DFT results

C₁₈H₁₃ClN₂O (space group P-1); r²SCAN+rVV10; volume of the conventional unit cell (Z = 2): 706.3 Å³
CuPtAl₁₂ (space group R-3); MACE-MPA-0 (machine-learned potential); unit cell volume (hexagonal axes): 661.3 Å³; number of formula units Z: 3; volume per atom: 15.74 Å³
Co2AlSi2 (space group C2/m); GGA-PBEsol; unit-cell volume (Z = 2): 120.5 Å³
MgBiS₂Br (space group C2/m); PET-OMat-S (machine-learned potential); unit-cell volume: 491.2 Å³; number of atoms in the cell: 20
CrCo5 (space group Cm); MACE-MPA-0 (machine-learned potential); unit cell volume: 129.3 Å³; number of formula units Z: 2
Hf₅Fe₄Zn (space group P4/mmm); CHGNet 0.3.0 (machine-learned potential); conventional cell volume: 159.6 Å³; number of formula units Z: 1; volume per atom: 15.96 Å³
Y₂ZnAs₂Se (space group R3m); r²SCAN+rVV10; cell volume (hexagonal axes): 448.4 Å³; number of atoms in the cell: 18
Ta₂RuAl₃ (space group P6₃/mmc); GGA-PBEsol; cell volume V (12 atoms): 181.4 Å³
K₂Pd₃S₄ (space group Fmmm); HSE; unit-cell volume: 866.5 Å³; number of atoms in the cell: 36
BeAg₂GeO₄ (space group I-4); HISS+SOC; volume of the conventional unit cell: 187.2 Å³; number of atoms in the cell: 16
Al₆P₂As₃Sb (space group P3m1); PET-MAD-S 1.6 (machine-learned potential); conventional cell volume (Z = 1): 277.5 Å³
La2WO6 (space group I-42m); GGA-PBEsol; volume of the conventional unit cell (Z = 2): 294.1 Å³; volume per atom: 16.34 Å³